First-principles data

## ZrTi2In4 (space group I4/mmm)
r²SCAN + SOC results
spin magnetisation: 0.12 T

## Li6CrO5Br (space group I-4m2)
r²SCAN + SOC results
spin magnetisation: 0.08 T

## YFe$_2$Si$_2$ (space group I4/mmm)
r²SCAN + SOC results
spin magnetisation: 0.75 T

## Mg$_2$CoRh$_5$B$_2$ (space group P4/mbm)
r²SCAN + SOC results
spin magnetisation: 0.29 T